DFT results

formula, space group, system, functional, result
Zn4ZrY, "Pmmm, no. 47", -, r2SCAN meta-GGA, bare intraband plasma frequency ħω_p 4.23 eV; minimum Drude plasma frequency over polarization directions 3.54 eV; lowest plasmon energy 14.33 eV; localized surface plasmon resonance quality factor −ε_1/ε_2 at 633 nm 0.37; percentage of solar radiation absorbed by an opaque slab 45 %; luminous transmittance T_lum for a 10 nm thin film 40 %
trigonal Te(10-10) on top of trigonal B2O3(01-11), -, -, r²SCAN+rVV10, work of interfacial separation 0.22 J/m²; d_min (film–substrate) 3.20 angstrom; interface dipole (ID) 0.08 eV
CuGdO2, "R-3m, no. 166", -, r²SCAN+U, E_form -2.58 eV atom⁻¹
AlPtHfLi, "F-43m, no. 216", -, DFT (PBEsol), static dielectric constant κ 24.4
CrCu2S4, "P-42m, no. 111", T = 600 K, r²SCAN+rVV10, median speed of heat-carrying phonons along the highest-κ direction 2.5 km/s; median lifetime of heat-carrying phonons along the direction of highest thermal conductivity 6.4 ps
Ni5Hf, "P6/mmm, no. 191", -, r2SCAN meta-GGA, magnetization M 0.26 Bohr magnetons per atom
Ga2Sr3P4, "Pnnm, no. 58", -, HSE06 + spin-orbit coupling, "intrinsic Seebeck coefficient along the a axis at 600 K -668 μV/K; intrinsic Seebeck coefficient along the a axis at 900 K -343 μV/K; thermopower S (undoped, b direction, 600 K) 527 μV/K; thermopower S (undoped, b direction, 900 K) 320 μV/K; Seebeck coefficient S_c of the undoped material at 600 K -294 μV/K; Seebeck coefficient S_c of the undoped material at 900 K -262 μV/K"
Ti5MnRh4, P4/mmm, -, r2SCAN meta-GGA, D(E_F) 0.48 per eV per atom